B₃P₂Sb (space group Imm2, #44), Ge_{B} defect (next to 3 P and 1 Sb), 1/27 substitution by LDA (remark: doubtful: it includes the strain energy of another functional's geometry) → substitution energy E_sub 2.1 eV
In₂Al₃BAs₆ (space group Cm, #8), Ga_{In} defect (site 2 of 2), 1/6 substitution by r²SCAN → substitution energy E_sub -0.3 eV